Calculated properties

Q: What does evGW0+BSE give for CsRbO8BrCl in R3m?
A: The E_b (lowest direct exciton) is 3.781 eV, the lowest bright exciton energy is 6.754 eV, the photon energy at which the absorption coefficient reaches 10 μm⁻¹ is 6.652 eV, the 589 nm reflectivity is 3.566 % and the real part of the complex refractive index at 589 nm is 1.466.

Q: What does HSE06+BSE give for Sr2LuBiO6 in #12 (remark: doubtful)?
A: The E_b (lowest direct exciton) is 0.698 eV and the n_BSE(589 nm) is 2.199.

Q: What does HSE06+BSE give for Mg4HfTiO8 in P-1?
A: The E_b (lowest direct exciton) is 1.318 eV, the lowest bright exciton energy is 3.809 eV and the n_BSE(589 nm) is 1.992.

Experimentally, Ba2GeO4 (orthorhombic, Pnma) has a refractive index of 1.87 (at 589 nm, greatest principal value).
Q: What does HSE06+BSE give for Ba2GeO4 in #139?
A: The E_b (lowest direct exciton) is 0.556 eV, the lowest bright exciton energy is 4.030 eV and the n_BSE(589 nm) is 2.121.

Measurements on Ar (Fm-3m) find an exciton binding energy of 2.36 eV (fcc, Wannier series Rydberg from n>1 states; n=1 exciton deviates, exciton series spectra) and a refractive index of 1.29 (solid, 20 K).
Q: What does HSE06+BSE give for fcc Ar in Fm-3m?
A: The E_b (lowest direct exciton) is 2.511 eV, the lowest bright exciton energy is 7.648 eV and the n_BSE(589 nm) is 1.389.

Measurements on MgF2 (P42/mnm) find a refractive index of 1.38 (at 500 nm).
Task: estimate the G0W0+BSE result for MgF2 in #60.
Answer: E_b (lowest direct exciton) 1.697 eV, lowest bright exciton energy 10.46 eV and n_BSE(589 nm) 1.379

In the lab, N2 (solid) at ambient pressure shows a refractive index of 1.22 (4 K).
Q: What does HSE06+BSE give for N in #71 (under an applied pressure of 3 GPa)?
A: The E_b (lowest direct exciton) is 5.149 eV, the lowest bright exciton energy is 7.451 eV and the n_BSE(589 nm) is 1.518.

Q: What does HSE06+BSE give for Sr4BaO5 in I4/mmm?
A: The E_b (lowest direct exciton) is 0.614 eV and the n_BSE(589 nm) is 1.945.